Calculated properties

Within r2SCAN meta-GGA, Li8BaPt4 [I4/mmm] is found to have a magnetic moment of 0.00 μB per formula unit. Within r2SCAN meta-GGA, Ba3CaTb8Pd4O20 [Pnc2] (remark: 4f moments left out) is found to have a total spin moment of 0.00 μB/formula unit. WMoO4 [P-1] was studied in r2SCAN meta-GGA, where its magnetic moment per formula unit equals 0.00 μB. Within r2SCAN meta-GGA, Hf3CoN [Cmcm] is found to have a magnetic moment of 0.72 μB/formula unit. LaRuInH2 [P63/mmc] was studied in r2SCAN meta-GGA, where its total magnetic moment per formula unit equals 0.00 μB. Ti2WReN4 [P-6m2] was studied in r2SCAN meta-GGA, where its total magnetic moment equals 0.00 μB/formula unit. Ca4Mg4Fe3H22 [P-43m] was studied in r2SCAN meta-GGA, where its magnetic moment equals 0.00 μB per formula unit. MnCr2O8 [P-1] was studied in r2SCAN+U, where its net magnetic moment equals 0.00 μB/formula unit.